{"formula": "Ba₅Sr₄In₄", "sg": "#87", "case": "(110) face, Ba-terminated, with In beneath", "xc": "DFT (r2SCAN)", "work function φ [eV]": 2.32}